DFT results

Crystal & Symmetry & Functional & Result \\
\hline
Ni$_{2}$O$_{6}$PaRb$_{3}$ & No. 12 & r2SCAN+U & unit cell volume 356.9 Å³; number of formula units Z 2 \\
NiAg3In2 & P2/m & SevenNet-l3i5 (machine-learned potential) & conventional cell volume 109.3 Å³; number of formula units Z 1; volume per atom 18.21 Å³ \\
Hf$_{5}$NaS$_{24}$Sb$_{4}$Ta$_{3}$ & No. 149 & r²SCAN & unit cell volume 927.2 Å³; number of atoms in the cell 37 \\
AlIn3Si2S2 & C2 & PET-MAD-S 1.6 (machine-learned potential) & conventional cell volume 409.2 Å³; number of atoms in the cell 16 \\
Mn$_{2}$Ti & No. 194 & rev-vdW-DF2 & cell volume V 148.3 Å³; number of atoms in the cell 12; volume per atom 12.36 Å³ \\
HfKN$_{3}$Ti & No. 63 & HSE & cell volume V 334.8 Å³; number of atoms in the cell 24 \\
calcium disilicide & No. 139 & rev-vdW-DF2 & unit cell volume (Z = 2) 138.0 Å³; volume per atom 23.01 Å³ \\
BCaF$_{5}$ & No. 119 & HSE & unit cell volume 207.6 Å³; number of atoms in the cell 14 \\
C$_{3}$Hf$_{5}$P$_{2}$ & No. 166 & HSE & unit-cell volume (hexagonal axes, Z = 3) 437.7 Å³ \\
Cu$_{2}$HgSe$_{2}$SnTe$_{2}$ & No. 42 & GGA-PBEsol & conventional cell volume 856.3 Å³; number of formula units Z 4 \\
Zn2SSe & P3m1 & BEEF-vdW & cell volume V 89.09 Å³; number of formula units Z 1 \\
BiKLaO$_{11}$Sb$_{3}$ & No. 195 & r2SCAN+U & volume of the conventional unit cell 901.0 Å³; number of formula units Z 4; volume per atom 13.25 Å³ \\
CaMg$_{2}$Ni$_{9}$ & No. 166 & r²SCAN & unit cell volume (hexagonal axes, Z = 3) 469.8 Å³ \\
AgMg$_{2}$ & No. 194 & GGA-PBEsol & conventional cell volume 240.6 Å³; number of atoms in the cell 12 \\
Al$_{2}$CrGe & No. 139 & GGA-PBEsol & conventional cell volume (8 atoms) 114.3 Å³ \\
LiO$_{2}$Ta & No. 160 & r²SCAN & unit cell volume (hexagonal axes, 12 atoms) 115.0 Å³ \\
Cl$_{6}$SnZr & No. 148 & PET-OMAD-S (machine-learned potential) & cell volume (hexagonal axes) 655.1 Å³; number of atoms in the cell 24; volume per atom 27.30 Å³ \\
diamond cubic Si & Fd-3m & rSCAN & volume of the conventional unit cell 161.1 Å³; number of atoms in the cell 8 \\
Rh$_{2}$Sn$_{3}$Y$_{2}$ & No. 12 & r²SCAN & cell volume 302.8 Å³; number of atoms in the cell 14 \\
Ta6CN5 & P-31m & HSE & cell volume V (Z = 1) 126.6 Å³ \\
Mg$_{5}$S$_{4}$Te$_{2}$Zn & No. 156 & MS0 & unit-cell volume (12 atoms) 306.3 Å³; volume per atom 25.53 Å³ \\
LiMgSb & No. 129 & GGA-PBEsol & cell volume (Z = 2) 126.7 Å³ \\
K2P & R-3m & r²SCAN & unit cell volume (hexagonal axes, 18 atoms) 558.0 Å³; volume per atom 31.00 Å³ \\
Mg2CdZnS4 & I-42m & PBEsol+D3(BJ)+U & unit cell volume 342.5 Å³; number of formula units Z 2 \\